DFT results

tetragonal ordered Sr<sub>2</sub>Ge<sub>0.5</sub>Si<sub>0.5</sub>B<sub>2</sub>O<sub>7</sub> (P-4) / DFT-r2SCAN / static dielectric constant 10
rhombohedral HNaSeZn (R-3m) / DFT-PBEsol / static dielectric constant 10